crystal; space group; functional; refractive index at long wavelengths; electronic permittivity; birefringence at long wavelengths; birefringence at 589 nm; onset of direct absorption at 1 per μm [eV]
C36H22F10; P-1, No. 2; r2SCAN+rVV10 shifted to the HSE06 gap; 2.14; 4.58; 1.377; 3.059; 2.27